When BeS (P3̄m1, #164) is calculated with rev-vdW-DF2, the hole effective mass (harmonic mean over directions) is 0.797 m₀.
When GaAlSb2 (P3m1) is calculated with TASK, the theoretical band-gap energy is 0.87 eV.
When Li₂SnGeS₄ (Cm, #8) ((100) plane strained biaxially by -0.5%) is calculated with DFT-r2SCAN (remark: doubtful), the hole effective mass (harmonic mean over directions) is 0.659 m₀.
When ZnSiF₆ (R3̄, #148) is calculated with DFT-r2SCAN, the E_hull is 0.0 meV/atom, the atomization energy per atom is 4.54 eV atom⁻¹ and the ρ is 3.90 g/cm³.